First-principles data

triclinic AgTi₄(PO₄)₆ in P1̄, No. 2, (100) facet, AgO (out of AgO₂) termination above O, from the bulk band edges / r2SCAN / conduction band minimum below the vacuum level 7.40 eV
BiMgCo3O8 in R-3m, at 600 K / r²SCAN+U / a-axis lattice thermal conductivity of a single 100 nm grain 7.9 W/m·K / lattice contribution to the thermal conductivity along b within one grain of size 100 nm 7.9 W/m·K / phonon thermal conductivity in the c direction inside one 100 nm grain 4.7 W/m·K
quadruple perovskite PrMn₇O₁₂ in C2/m, No. 12 / r²SCAN+U (remark: 4f levels left out) / total magnetic moment without the 4f contribution 28.00 μB per formula unit / magnetization μ₀M without 4f moments 1.56 T / Fermi-level spin polarization in percent (4f moments excluded) 100
orthorhombic indium gallium zinc oxide in Cmcm, No. 63, Zn vacancy, defect formation energy minimized over growth conditions / r²SCAN with HSE06 band edges / formation energy (charge +2, Fermi level at VBM) 2.99 eV / formation energy (charge +1, Fermi level at VBM) 3.58 eV / formation energy (charge 0, Fermi level at VBM) 3.53 eV / formation energy (charge -1, Fermi level at VBM) 4.81 eV / formation energy (charge -2, Fermi level at VBM) 6.54 eV
monoclinic SrCeBr₆ in C2/m, No. 12 / r²SCAN+rVV10 / E_form -1.96 eV/atom
orthorhombic C₂H₈Cl₂MnN₄O₂ in Iba2, No. 45 / r²SCAN+rVV10 / C11 36.2 GPa / C12 27.2 GPa / C13 8.8 GPa / C22 49.9 GPa / C23 8.2 GPa / C33 31.9 GPa
tetragonal Ti₄TaC₄ in I4/m, No. 87 / r2SCAN / magnitude of the Ta quadrupole coupling constant 4860 MHz / max. NQR freq. (Ta) 1041 MHz / C-site V_zz -0.56 ×10²¹ V/m² / quadrupole asymmetry parameter for carbon 0.13
glassy germanium-arsenic-selenium (5 at.% Ge, 36 at.% As and 59 at.% Se) / r²SCAN+rVV10 (remark: a learned potential made the glass; this method failed its lab check; its conductivities tend to be low) / κ at room temperature in the Allen-Feldman model 0.144 W/m·K / thermal diffusivity (300 K) 0.107 mm²/s
CsLaIrSi4 in Cmcm / r2SCAN / mass per unit volume 5.88 g/cm3 / atomization energy per atom 4.92 eV/atom / density of states at the Fermi level 0.299 per eV per atom
triclinic Ag₂CdGeTe₃Se in P1, No. 1 / r²SCAN+rVV10 / mass per unit volume 5.95 g/cm3 / formation energy ΔE_cp relative to the most competing phases 20 meV atom⁻¹ / atomization energy per atom 2.95 eV/atom
Hf(CN2)2 in P21/c / r²SCAN+rVV10 / E_form -0.59 eV/atom
rhombohedral LaNiCu₂ in R3m, No. 160 / PET-OMat-S (machine-learned potential) / bulk modulus B_0 78 GPa
trigonal Ge₂As₂Se₅ in P3̄m1, No. 164, p-type carriers / HSE06 + spin-orbit coupling / S (900 K, doping 1e+18 cm⁻³) 96 uV/K / S (900 K, doping 1e+19 cm⁻³) 415 uV/K / S (900 K, doping 1e+20 cm⁻³) 292 uV/K / S (900 K, doping 1e+21 cm⁻³) 125 uV/K
tetragonal Ba₂NdCu₂NbO₈ in P4/mmm, No. 123 / HSE06 (remark: 4f levels left out) / calculated E_g (direct) 2.80 eV
anti-ThCr2Si2-type Gd₂BiO₂, (100) facet, 5.8 Å thick / HSE06 / calculated bandgap 0.00 eV
triclinic AlSnAsO₄ in P1, No. 1 / r²SCAN+rVV10 / volume per atom 12.9 Å^3/atom
tetragonal GaTiSbO₆ in P4₂nm, No. 102 / r²SCAN+U / volume per atom 10.7 Å^3/atom
orthorhombic ordered GeTe₀.₂₅Se₀.₇₅ in Pmn2₁, No. 31, (010) facet, Ge termination above GeTeSe / r²SCAN+rVV10 / Δz of surface Ge (positive away from the slab center) -0.48 angstrom
Ti2CoH2 in I4/mmm / PET-OMat-S (machine-learned potential) / elastic stiffness coefficient c44 51.52 GPa / polycrystalline Poisson's ratio ν (Hill average) 0.354 / longitudinal sound velocity v_l (polycrystalline) 6.357 km/s / isotropic aggregate V_S 3.025 km/s / Θ_D (elastic) 476.2 K
ZrPd2Ga in Fm-3m / LDA (remark: doubtful: it includes the strain energy of another functional's geometry) / E_form -0.77 eV/atom
tetragonal Sr₂Pt₃AlGe₄ in P4̄m2, No. 115 / r2SCAN / real part of the dielectric function at 633 nm -3.6 / dielectric loss factor ε″ at 633 nm wavelength 12
triclinic CaPdO(AsO₄) in P1̄, No. 2 / r²SCAN shifted to the HSE06 gap / n at 589 nm along the indicatrix axis 17° from the crystallographic c axis 1.63 / n (λ = 589 nm, E at 53° to a) 2.20 / refractive index at 589 nm for light polarized at 27° to b 2.49
melt-quenched amorphous copper-zirconium-nickel-boron (44 at.% Cu, 29 at.% Zr, 16 at.% Ni and 11 at.% B) / r2SCAN (remark: a learned potential made the glass) / dens. 7.69 g/cm3
orthorhombic Mg₃Pd₂Ga₃ in Cmcm, No. 63 / r2SCAN / colour parameter L* 87 / color coordinate a* -1 / CIE 1976 b* coordinate 10 / chroma (C*_ab) 10